* TiTa2Mn3 (space group P4/mmm): DFT-r2SCAN ΔE<sub>hull</sub> 12 meV per atom, cohesive energy (E<sub>coh</sub>) 5.17 eV per atom, density of states at the Fermi level 0.46 per eV per atom, band-structure Sommerfeld coefficient γ<sub>band</sub> 6.48 mJ/(mol K²), density ρ 11.52 g/cm³, E<sub>form</sub> (SOC) -0.129 eV per atom
* BaLaPd<sub>2</sub>Ga<sub>2</sub> (space group P-3m1, No. 164): DFT-r2SCAN ΔE<sub>hull</sub> 50 meV per atom, cohesive energy (E<sub>coh</sub>) 4.06 eV per atom, density of states at the Fermi level 0.64 per eV per atom, band-structure Sommerfeld coefficient γ<sub>band</sub> 9.06 mJ/(mol K²), density ρ 6.95 g/cm³
* Ca<sub>7</sub>PtGa<sub>16</sub>Se<sub>16</sub>S<sub>16</sub> (space group P2, No. 3), element: Pt: a learned potential, harmonic, at constant volume, without any electrons' part, on a structure that the potential relaxed and DFT didn't harmonic phonon heat capacity at 298 K calculated with a machine-learned potential 1282 J/(mol K)
* Ba<sub>3</sub>CoScO<sub>6</sub> (space group R-3c, No. 167): r2SCAN+U C<sub>v</sub>(50 K) 43 J/(mol K), C<sub>v</sub>(100 K) 103 J/(mol K), C<sub>v</sub>(200 K) 188 J/(mol K), C<sub>v</sub>(298 K) 227 J/(mol K), C<sub>v</sub>(600 K) 261 J/(mol K), C<sub>v</sub>(1000 K) 270 J/(mol K)
* WMo2O8 (space group P-3m1), -3% biaxial strain in the (0001) plane: PBEsol+DMFT electronic specific-heat coefficient γ 6.79 mJ/(mol K²)
* CeIrI (space group P-3m1): r2SCAN+rVV10 ΔE<sub>hull</sub> 18 meV per atom, cohesive energy (E<sub>coh</sub>) 5.64 eV per atom, density of states at the Fermi level 0.38 per eV per atom, band-structure Sommerfeld coefficient γ<sub>band</sub> 2.67 mJ/(mol K²), density ρ 8.20 g/cm³, E<sub>form</sub> (SOC) -1.156 eV per atom
* V<sub>2</sub>FePt<sub>8</sub> (space group C2/m, No. 12): DFT-r2SCAN ΔE<sub>hull</sub> 48 meV per atom, cohesive energy (E<sub>coh</sub>) 5.83 eV per atom, density of states at the Fermi level 0.79 per eV per atom, band-structure Sommerfeld coefficient γ<sub>band</sub> 20.5 mJ/(mol K²), density ρ 17.63 g/cm³, E<sub>form</sub> (SOC) -0.408 eV per atom
* Ni<sub>3</sub>Pd<sub>2</sub>In<sub>8</sub> (space group Cmmm, No. 65): DFT-r2SCAN ΔE<sub>hull</sub> 48 meV per atom, cohesive energy (E<sub>coh</sub>) 3.48 eV per atom, density of states at the Fermi level 0.43 per eV per atom, band-structure Sommerfeld coefficient γ<sub>band</sub> 13.1 mJ/(mol K²), density ρ 8.72 g/cm³
* Ce<sub>3</sub>PtIn<sub>11</sub> (space group P4/mmm, No. 123): DFT-r2SCAN ΔE<sub>hull</sub> 0.0 meV per atom, cohesive energy (E<sub>coh</sub>) 3.51 eV per atom, density of states at the Fermi level 0.56 per eV per atom, band-structure Sommerfeld coefficient γ<sub>band</sub> 19.7 mJ/(mol K²), density ρ 8.29 g/cm³; vs experiment: Sommerfeld coefficient 1210 mJ/(mol K²) (single crystal, normal state, heavy fermion, specific heat)
* Pb<sub>3</sub>(IO<sub>3</sub>)<sub>2</sub>Cl<sub>4</sub> (space group C2/c, No. 15): DFT-r2SCAN C<sub>v</sub>(50 K) 136 J/(mol K), C<sub>v</sub>(100 K) 228 J/(mol K), C<sub>v</sub>(200 K) 296 J/(mol K), C<sub>v</sub>(298 K) 326 J/(mol K), C<sub>v</sub>(600 K) 358 J/(mol K), C<sub>v</sub>(1000 K) 368 J/(mol K)
* Sr<sub>6</sub>CuZn (space group Amm2, No. 38): DFT-r2SCAN ΔE<sub>hull</sub> 58 meV per atom, cohesive energy (E<sub>coh</sub>) 2.03 eV per atom, density of states at the Fermi level 0.91 per eV per atom, band-structure Sommerfeld coefficient γ<sub>band</sub> 17.20 mJ/(mol K²), density ρ 2.96 g/cm³
* TaMoSi2C4 (space group P3m1), P3m1 order with 20% unlike pairs: PBEsol+DMFT electronic specific-heat coefficient γ 7.816 mJ/(mol K²)
* Y6CP2Se3 (space group C2/m): DFT-r2SCAN ΔE<sub>hull</sub> 7 meV per atom, cohesive energy (E<sub>coh</sub>) 5.72 eV per atom, density of states at the Fermi level 0.30 per eV per atom, band-structure Sommerfeld coefficient γ<sub>band</sub> 8.6 mJ/(mol K²), density ρ 5.21 g/cm³
* TaHS<sub>2</sub> (space group R3m, No. 160): r2SCAN+rVV10, harmonic first phonon band gap edge ratio from r2SCAN (upper/lower, 1 when there is no gap) 1.25, r2SCAN zero-point vibrational energy 94.7 meV per atom, vib. entropy (298 K, r2SCAN) 73.2 J/(mol K)
* Mo3VS8 (space group P-6m2), +1.5% biaxial strain in the (0001) plane, other dimensions held: PBEsol+DMFT electronic specific-heat coefficient γ 13.10 mJ/(mol K²)
* YThB<sub>5</sub> (space group P2<sub>1</sub>/c, No. 14): r2SCAN, quasi-harmonic to first order, at constant pressure, with the electrons' part, if any C<sub>p</sub>(300 K) from r2SCAN 116.2 J/(mol K)
* CaCo<sub>2</sub>P<sub>2</sub> (space group I4/mmm, No. 139): DFT-r2SCAN vibrational contribution to the entropy at 50 K 4.5 J/(mol K), vibrational contribution to the entropy at 100 K 25.5 J/(mol K), vibrational contribution to the entropy at 200 K 76.5 J/(mol K), vibrational contribution to the entropy at 298 K 117.5 J/(mol K), vibrational contribution to the entropy at 600 K 198.5 J/(mol K), vibrational contribution to the entropy at 1000 K 261.0 J/(mol K)
* Ta<sub>3</sub>Ru (space group Fm-3m, No. 225): PBEsol+DMFT electronic specific-heat coefficient γ 5.496 mJ/(mol K²)
* CoAuS<sub>2</sub> (space group P6<sub>3</sub>/mmc, No. 194): DFT-r2SCAN vibrational contribution to the entropy at 50 K 16.0 J/(mol K), vibrational contribution to the entropy at 100 K 37.2 J/(mol K), vibrational contribution to the entropy at 200 K 77.2 J/(mol K), vibrational contribution to the entropy at 298 K 109.2 J/(mol K), vibrational contribution to the entropy at 600 K 173.6 J/(mol K), vibrational contribution to the entropy at 1000 K 223.2 J/(mol K)
* Cs2Tl3Bi (space group C2/c): DFT-r2SCAN ΔE<sub>hull</sub> 25 meV per atom, cohesive energy (E<sub>coh</sub>) 1.93 eV per atom, density of states at the Fermi level 0.38 per eV per atom, band-structure Sommerfeld coefficient γ<sub>band</sub> 5.34 mJ/(mol K²), density ρ 6.71 g/cm³, E<sub>form</sub> (SOC) -0.317 eV per atom
* Co7Ge3 (space group C2/m), (100) surface, 12.0 Å film: PBEsol+DMFT electronic specific-heat coefficient γ 102.8 mJ/(mol K²)
* germanium-phosphorus-tellurium-selenium glass (30 at.% Ge, 10 at.% P, 43 at.% Te and 17 at.% Se): r2SCAN+rVV10 (remark: a learned potential made the glass) phonon entropy at 300 K 5.16 k_B per atom, ZPE 25.3 meV per atom
* Hf2V2SSe7 (space group P3m1): PBEsol+DMFT electronic specific-heat coefficient γ 44.89 mJ/(mol K²)
* Ni<sub>15</sub>PtGe<sub>4</sub> (space group P4/mmm, No. 123): DFT-r2SCAN ΔE<sub>hull</sub> 27 meV per atom, cohesive energy (E<sub>coh</sub>) 4.74 eV per atom, density of states at the Fermi level 0.88 per eV per atom, band-structure Sommerfeld coefficient γ<sub>band</sub> 41.6 mJ/(mol K²), density ρ 10.11 g/cm³, E<sub>form</sub> (SOC) -0.187 eV per atom